Calculated properties

formula & symmetry & system & theory & result \\
\hline
orthorhombic B$_{4}$Zr$_{3}$ & Immm & - & r2SCAN & optical dielectric constant (real part, 633 nm) 5.6; ε$_{2}$ at 633 nm 15 \\
monoclinic CuO$_{6}$Se$_{2}$Sr & C2/c & absolute temperature 600 K & r2SCAN & v$_{median}$ of heat carriers along the axis of largest κ 1.7 km s⁻¹; median relaxation time of heat-carrying phonons along the highest-κ direction 2.0 ps \\
HfZrO4 & Pc & Al on Hf's site next to La on Hf's site, an ordered alloy & PBE0 & binding energy of the complex for (Al$_{\mathrm{Hf}}$–La$_{\mathrm{Hf}}$)[-2] formed from Al$_{\mathrm{Hf}}$[-1] + La$_{\mathrm{Hf}}$[-1] (> 0 is attractive) 0.18 eV \\
cubic AgInMgPd & F$\bar{4}$3m & - & HSE06 & calculated electronic band gap 0.00 eV \\